DFT results

Ba3CaFe2Se9 (P3m1) | DFT (PBEsol) (remark: not the ground state; without LO-TO splitting) | ω_max(Γ) 255 1/cm
YNi4Au8 (I4/mmm, No. 139) | r2SCAN meta-GGA | Bader volume averaged over Y sites 14.4 Å³ | Bader volume averaged over Ni sites 11.1 Å³ | Bader volume averaged over Au sites 19.0 Å³
Li2TiF6 (P42/mnm, No. 136) | r2SCAN meta-GGA | total (electronic + ionic) dielectric constant 8.4
La3Rh2Au4 (C2/m, No. 12) | r2SCAN meta-GGA | number of electrons in occupied 5d states per La atom 2.1 | occupied La 5d band centre relative to EF -2.74 eV | number of electrons in occupied 4f states per La atom 0.2 | occupied La 4f band centre relative to EF -2.15 eV | number of electrons in occupied 4d states per Rh atom 8.4 | occupied Rh 4d band centre relative to EF -1.99 eV
La4Zr3O12 (P1) | r2SCAN meta-GGA | stiffness matrix element C45 -1.0 GPa | stiffness matrix element C46 1.4 GPa | stiffness matrix element C56 3.0 GPa
LaCuAgZn3 (P-6m2, No. 187) | r2SCAN meta-GGA | interband part of Im ε(ω) at a photon energy of 0.5 eV 71 | interband part of Im ε(ω) at a photon energy of 0.75 eV 59 | interband part of Im ε(ω) at a photon energy of 1 eV 36 | interband part of Im ε(ω) at a photon energy of 1.25 eV 25 | interband part of Im ε(ω) at a photon energy of 1.5 eV 21 | interband part of Im ε(ω) at a photon energy of 2 eV 15
ZrOS (100) (P213)/CrN (100) (Fm-3m) interface | r2SCAN+rVV10 | work of separation 1.97 J/m2 | smallest cross-interface atomic separation 2.08 Å | interface dipole 0.00 eV
BaPdF6 (R-3, No. 148) | r2SCAN meta-GGA | mh* (ab plane) 4.9 m_0 | m*h,∥c 5.1 m_0
CoNi4 (I4/m), (110) surface, 11.6 Å film | MACE-MPA-0 (machine-learned potential) | surface energy 2.86 J/m2
WFePd14 (P4/mmm, No. 123) | r2SCAN meta-GGA | average QTAIM charge of W 1.22 e | average QTAIM charge of Fe 0.89 e | average QTAIM charge of Pd -0.15 e
Ti2TaSn (Cmcm) | r2SCAN meta-GGA | enthalpy of formation -0.30 eV atom⁻¹
ordered Ta0.5Nb0.5V2 (F-43m, No. 216) | r2SCAN meta-GGA | enthalpy of formation -0.08 eV atom⁻¹
SrTiO3 (100) (Pm-3m) on an AlGaAs2 (001) (P-4m2) [zincblende (100)] substrate, lattice match 2 | r2SCAN+rVV10 with HSE06 band edges | valence band lineup (SrTiO3 measured from AlGaAs2) -2.46 eV | conduction band lineup (SrTiO3 measured from AlGaAs2) -0.870 eV
C10H13BiCl2O2 (P-1, No. 2) | r2SCAN+rVV10 | calculated direct band gap 3.68 eV | calculated band gap in the presence of spin-orbit coupling 3.24 eV
Ta2Te3 (C2/m, No. 12) | optB86b-vdW | total magnetic moment per atom 0.00 μ_B/atom
ordered Mg0.5Cd0.5SiP2 (I-4, No. 82) | PBEsol, with the gap widened to HSE06's | ε∞ (scissor-corrected to the HSE06 gap) 8.6 | total (electronic + ionic) dielectric constant with the gap shifted to that of HSE06 11.1
Rb2Li2SiO4 (P-1), Al on Si's site | r2SCAN with HSE06 band edges | E_ZPL (electron capture, initial charge 0) 4.21 eV
TmCuGe (P63/mmc, No. 194) | r2SCAN meta-GGA (remark: metallic, and in good metals electrons carry most of the heat) | ratio of bulk modulus to shear modulus 1.61 | longitudinal speed of sound 4.47 km s⁻¹ | transverse acoustic velocity 2.61 km s⁻¹ | average sound speed v_avg 2.89 km s⁻¹ | TD 327 K | minimum phonon thermal conductivity 0.78 W/(m·K)
Sc2N (R-3m, No. 166), (01-12) surface, top layer Sc, then Sc and 2 N | r2SCAN meta-GGA | surface energy 1.55 J/m2
CBr4N2S3 (Pna21, No. 33), at 2 gigapascals | DFT-LDA | reciprocal of the direction-averaged inverse hole effective mass 2.292 m_0
Fm-3m SrCl2(111) on R-3m GeSb2Te4(0001), fit 2 | r2SCAN+rVV10 with HSE06 band edges | valence band lineup (SrCl2 measured from GeSb2Te4) -3.44 eV | conduction band lineup (SrCl2 measured from GeSb2Te4) 2.98 eV
C28H24N2S2 (P-1) | r2SCAN+rVV10 | hole effective mass at 10° from [1−10] 2.7 m_0 | hole effective mass at 9° from [11−1] 5.3 m_0 | hole effective mass at 16° from [111] 9.7 m_0
DyPdGa (Pnma, No. 62) | r2SCAN meta-GGA | Bader volume averaged over Dy sites 16.8 Å³ | Bader volume averaged over Pd sites 23.4 Å³ | Bader volume averaged over Ga sites 18.0 Å³
AgRu3O12 (R3c, No. 161) | r2SCAN meta-GGA | enthalpy of formation -0.64 eV atom⁻¹